## trigonal Bi₄PbTe₇ [P3̄m1]
r²SCAN+rVV10 results
elastic constant C11: 71.0 GPa
elastic constant C12: 18.9 GPa
elastic constant C13: 20.3 GPa
elastic constant C33: 35.1 GPa
elastic constant C44: 22.9 GPa
elastic constant C14: 11.8 GPa

## orthorhombic Ga₃Sr₂ [Cmcm]
r2SCAN results
elastic constant C11: 66.4 GPa
elastic constant C12: 24.3 GPa
elastic constant C13: 17.3 GPa
elastic constant C22: 68.7 GPa
elastic constant C23: 21.5 GPa
elastic constant C33: 97.2 GPa

## orthorhombic Al₃MnSc₄ [Pmmm]
r2SCAN results
elastic constant C44: 15.9 GPa
elastic constant C55: 82.7 GPa
elastic constant C66: 83.9 GPa

## CaLa2Ni4Ga2 [C2/m]
r2SCAN results
elastic constant C11: 104 GPa
elastic constant C12: 59.0 GPa
elastic constant C13: 59.5 GPa
elastic constant C22: 143 GPa
elastic constant C23: 64.5 GPa
elastic constant C33: 126 GPa

## C15 Ni₂Y
r2SCAN results
elastic constant C11: 180 GPa
elastic constant C12: 103 GPa
elastic constant C44: 60.8 GPa

## tetragonal PtMo₂Ta₃ [P4/mmm]
r2SCAN results
elastic constant C11: 399 GPa
elastic constant C12: 189 GPa
elastic constant C13: 153 GPa
elastic constant C33: 418 GPa
elastic constant C44: 63.1 GPa
elastic constant C66: 64.5 GPa

## orthorhombic InAsO₄ [Pnma]
r2SCAN results
elastic constant C44: 53.7 GPa
elastic constant C55: 33.9 GPa
elastic constant C66: 56.7 GPa

## monoclinic Cu₃TiP₄O₁₆ [Pm]
r2SCAN results
elastic constant C46: 9.2 GPa

## NiPt [Cm]
r2SCAN results
elastic constant C11: 340 GPa
elastic constant C12: 136 GPa
elastic constant C13: 164 GPa
elastic constant C22: 380 GPa
elastic constant C23: 165 GPa
elastic constant C33: 321 GPa

## monoclinic Y₆N₅F [C2/m]
r2SCAN results
elastic constant C44: 110 GPa
elastic constant C55: 111 GPa
elastic constant C66: 106 GPa
elastic constant C15: -4.9 GPa
elastic constant C25: 9.5 GPa
elastic constant C35: 1.1 GPa

## tetragonal La₂BaSe₄ [I4̄2d]
r²SCAN+rVV10 and r²SCAN results
elastic constant C11: 112 GPa
elastic constant C12: 34.8 GPa
elastic constant C13: 28.9 GPa
elastic constant C33: 118 GPa
elastic constant C44: 28.3 GPa
elastic constant C66: 22.9 GPa

## monoclinic Fe₂TlBr₈ [C2/m]
r²SCAN+U+rVV10 results
elastic constant C11: 20.5 GPa
elastic constant C12: 8.4 GPa
elastic constant C13: 7.8 GPa
elastic constant C22: 12.4 GPa
elastic constant C23: 6.3 GPa
elastic constant C33: 22.6 GPa

## Ba2MgGa4Al3 [P-4m2]
r2SCAN results
elastic constant C11: 88.7 GPa
elastic constant C12: 27.9 GPa
elastic constant C13: 35.4 GPa
elastic constant C33: 90.2 GPa
elastic constant C44: 45.7 GPa
elastic constant C66: 39.1 GPa

## HfNiRh4Zn2 [P4/mmm]
r2SCAN results
elastic constant C11: 336 GPa
elastic constant C12: 114 GPa
elastic constant C13: 163 GPa
elastic constant C33: 292 GPa
elastic constant C44: 113 GPa
elastic constant C66: 65.0 GPa

## tetragonal Tl₂RbCsBr₈ [I4̄]
r²SCAN+rVV10 results
elastic constant C11: 17.9 GPa
elastic constant C12: 11.8 GPa
elastic constant C13: 10.1 GPa
elastic constant C33: 15.8 GPa
elastic constant C44: 4.9 GPa
elastic constant C66: 5.7 GPa

## Ba2ZnGa [R3m]
r²SCAN+rVV10 results
elastic constant C11: 35.9 GPa
elastic constant C12: 9.7 GPa
elastic constant C13: 10.0 GPa
elastic constant C33: 20.3 GPa
elastic constant C44: 0.6 GPa
elastic constant C14: 1.7 GPa

## C7H6CdN4S2 [P21/c]
r²SCAN+rVV10 results
elastic constant C46: 1.8 GPa

## triclinic C₇H₇NO₃S [P1̄]
r²SCAN+rVV10 results
elastic constant C45: 3.2 GPa
elastic constant C46: 2.4 GPa
elastic constant C56: 2.9 GPa

## La4Hf3O12 [P-1]
r2SCAN results
elastic constant C24: 1.4 GPa
elastic constant C25: 0.3 GPa
elastic constant C26: -9.2 GPa
elastic constant C34: 6.6 GPa
elastic constant C35: 17.4 GPa
elastic constant C36: -8.3 GPa

## triclinic C₉H₁₀NO₁₂Tb [P1̄]
r²SCAN+rVV10 results
elastic constant C24: 3.1 GPa
elastic constant C25: 0.9 GPa
elastic constant C26: 1.4 GPa
elastic constant C34: 7.8 GPa
elastic constant C35: 1.8 GPa
elastic constant C36: 5.1 GPa

## monoclinic HfBa₂Se₄ [P2₁/m]
r²SCAN+rVV10 results
elastic constant C46: -5.3 GPa

## monoclinic IrNi₃Te₈ [C2/m]
r²SCAN+rVV10 results
elastic constant C44: 44.5 GPa
elastic constant C55: 18.4 GPa
elastic constant C66: 19.3 GPa
elastic constant C15: -1.7 GPa
elastic constant C25: 8.9 GPa
elastic constant C35: -9.9 GPa

## orthorhombic ZnSrOS [Pnma]
r2SCAN results
elastic constant C11: 148 GPa
elastic constant C12: 25.8 GPa
elastic constant C13: 37.2 GPa
elastic constant C22: 122 GPa
elastic constant C23: 53.1 GPa
elastic constant C33: 94.3 GPa

## hexagonal Sn₃Ir₂Sc₃ [P6̄2m]
r2SCAN results
elastic constant C11: 196 GPa
elastic constant C12: 88.7 GPa
elastic constant C13: 72.5 GPa
elastic constant C33: 158 GPa
elastic constant C44: 72.7 GPa

## monoclinic AgTiO₅P [C2/c]
r2SCAN results
elastic constant C11: 145 GPa
elastic constant C12: 97.4 GPa
elastic constant C13: 62.9 GPa
elastic constant C22: 275 GPa
elastic constant C23: 102 GPa
elastic constant C33: 224 GPa

## tetragonal IrLaBa₂O₆ [P4₂/m]
r2SCAN results
elastic constant C11: 186 GPa
elastic constant C12: 115 GPa
elastic constant C13: 79.5 GPa
elastic constant C33: 272 GPa
elastic constant C44: 16.7 GPa
elastic constant C66: 92.5 GPa

## monoclinic NiSr₃C₄ [C2/m]
r2SCAN results
elastic constant C44: 30.7 GPa
elastic constant C55: 37.7 GPa
elastic constant C66: 16.0 GPa
elastic constant C15: -37.0 GPa
elastic constant C25: 17.2 GPa
elastic constant C35: 17.2 GPa

## alpha-SnMnLi₂S₄
r2SCAN results
elastic constant C44: 15.6 GPa
elastic constant C55: 14.2 GPa
elastic constant C66: 16.9 GPa

## cubic Zn₄MgGe [F4̄3m]
r2SCAN results
elastic constant C11: 86.3 GPa
elastic constant C12: 69.5 GPa
elastic constant C44: 14.1 GPa

## triclinic Cs₂Al₂O₉As₂ [P1̄]
r2SCAN results
elastic constant C45: 0.0 GPa
elastic constant C46: -0.8 GPa
elastic constant C56: -7.3 GPa

## orthorhombic Re₄PrSi₂ [Cmmm]
r2SCAN results
elastic constant C11: 346 GPa
elastic constant C12: 128 GPa
elastic constant C13: 72.1 GPa
elastic constant C22: 274 GPa
elastic constant C23: 131 GPa
elastic constant C33: 314 GPa

## orthorhombic GaMn₄V₃ [Pmmm]
r2SCAN results
elastic constant C44: 45.8 GPa
elastic constant C55: 104 GPa
elastic constant C66: 98.3 GPa